First-principles data

Compound; Space group; Method; Harmonic CV per unit volume at 298 K from r2SCAN with a Hubbard U correction [MJ/(m³·K)]
beta-MnO2; P42/mnm, No. 136; derived from harmonic phonons (r2SCAN+U, with PBEsol+U's Born charges); 3.07